DFT-PBEsol run on Ga1 Ni1 O3 (space group P63/mmc) finished: reflectance at 589 nm = 32.21 %, refractive index at 589 nm = 2.795, optical constant k at λ = 589 nm = 1.446, refractive index at 193 nm = 1.154, optical constant k at λ = 193 nm = 0.616
DFT-r2SCAN run on Ca1 Nb1 O6 V1 (space group Cm) (remark: doubtful: two programs disagree under PBEsol) finished: reflectance at 589 nm = 17.07 %, optical constant k at λ = 193 nm = 1.257